Calculated properties

monoclinic Cs₂MgNp₂S₆ (C2/m)
functional: r2SCAN+rVV10
mean energy of the filled sulfur 3p states measured from the valence band edge: -1.92 eV

monoclinic PmS₄SiTl (P2₁/m)
functional: r2SCAN+rVV10
mean energy of the filled sulfur 3p states measured from the valence band edge: -1.94 eV

orthorhombic AuBaLaS₃ (Cmcm)
functional: r2SCAN+rVV10
mean energy of the filled gold 5d states measured from the valence band edge: -3.53 eV
electron occupation of the 3p subshell per sulfur atom: 4.9
mean energy of the filled sulfur 3p states measured from the valence band edge: -2.26 eV

monoclinic Li₂PuRb₂Se₄ (C2/m)
functional: r2SCAN+rVV10
mean energy of the filled selenium 4p states measured from the valence band edge: -1.45 eV

monoclinic Ba₂S₄Sn (P2₁/m)
functional: r2SCAN+rVV10
mean energy of the filled sulfur 3p states measured from the valence band edge: -1.68 eV

KPuCl6 (C2/m)
functional: r2SCAN+rVV10
mean energy of the filled chlorine 3p states measured from the valence band edge: -1.60 eV

monoclinic AsCsS₄Sr (P2₁/m)
functional: r2SCAN+rVV10
mean energy of the filled sulfur 3p states measured from the valence band edge: -1.56 eV

tetragonal GeMgRb₂Te₄ (I4̄2m)
functional: r2SCAN+rVV10
mean energy of the filled tellurium 5s states measured from the valence band edge: -10.03 eV
electron occupation of the 5p subshell per tellurium atom: 4.8
mean energy of the filled tellurium 5p states measured from the valence band edge: -1.39 eV